Within r2SCAN meta-GGA, MoAlGe (P3$_{2}$12, trigonal) is found to have a bulk modulus of 176 GPa.
Within MACE-MPA-0 (machine-learned potential), LiIrAs$_{2}$O$_{6}$ (R3, rhombohedral) (remark: doubtful: it relaxed to a cell whose proportions differ from the given one's by over 8%) is found to have a bulk modulus of 28 GPa.
Within r2SCAN meta-GGA, WIr3Ga2 (P4/mmm) is found to have a bulk modulus of 274 GPa.
Within r2SCAN meta-GGA, YAuGe (P63mc) is found to have a bulk modulus of 101 GPa.
Hf3SSeTe4 (P3m1) was studied in r2SCAN+rVV10, where its bulk modulus equals 30 GPa.
Within r2SCAN meta-GGA, orthorhombic MoVNbLiB₆ (Pnma) is found to have a bulk modulus of 252 GPa.
Within DFT (PBEsol), Mg$_{7}$Sn (P-6m2, hexagonal) is found to have a bulk modulus of 41 GPa.
Within SevenNet-0 (machine-learned potential), Ti$_{6}$Al$_{2}$O (Fm-3m, cubic) is found to have a bulk modulus of 155 GPa.